Simulation summary

ZrSe3 (zirconium triselenide) (space group P2_1/m) / r2SCAN+rVV10 / unit cell volume (8 atoms): 193.0 Å³
O6ReW (space group P4/mmm) / PET-MAD-S 1.6 (machine-learned potential) / unit cell volume (Z = 1): 107.3 Å³ / volume per atom: 13.41 Å³
AlCoFeSi (space group F-43m) / DFT-r2SCAN / unit cell volume (16 atoms): 171.0 Å³
RhPtCu2 (space group P4/mmm) / DFT-r2SCAN / unit cell volume: 52.38 Å³ / number of formula units Z: 1 / volume per atom: 13.10 Å³
AcCl6LiTl2 (space group P2_1/c) / r2SCAN+rVV10 / unit cell volume (20 atoms): 573.0 Å³ / volume per atom: 28.65 Å³
NiFe2O4 (diiron nickel tetraoxide) (space group P4_122) / r2SCAN+U / unit cell volume (28 atoms): 291.8 Å³
Mg4S3Te (space group P3m1) / DFT-PBEsol / unit cell volume (8 atoms): 199.1 Å³
KGaTe2 (space group Cccm) / PET-MAD-S 1.6 (machine-learned potential) / unit cell volume (16 atoms): 580.4 Å³
Ca2Cd2PtSr3 (space group Fmmm) / DFT-r2SCAN / unit cell volume (Z = 8): 2155 Å³
Rb6AsBi (space group P-6m2) / DFT-PBEsol / unit cell volume: 368.7 Å³ / number of formula units Z: 1
W2C (tungsten hemicarbide) (space group R-3m) / DFT-PBEsol / unit cell volume (hexagonal axes): 110.0 Å³ / number of formula units Z: 3
Mn2N (space group Pnnm) / PET-OMat-S (machine-learned potential) / unit cell volume: 58.64 Å³ / number of atoms in the cell: 6
NaSe2Tl (space group R-3m) / DFT-r2SCAN / unit cell volume (hexagonal axes): 305.2 Å³ / number of formula units Z: 3 / volume per atom: 25.43 Å³
Ba2AcZr3AsO8 (space group Pmma) / DFT-r2SCAN / unit cell volume: 498.6 Å³ / number of atoms in the cell: 30 / volume per atom: 16.62 Å³
AsTeU (space group P4/nmm) / optB86b-vdW / unit cell volume (6 atoms): 148.5 Å³
La3AgGeS7 (space group P63) / PET-MAD-S 1.6+D3(BJ) (machine-learned potential) / unit cell volume: 545.7 Å³ / number of formula units Z: 2 / volume per atom: 22.74 Å³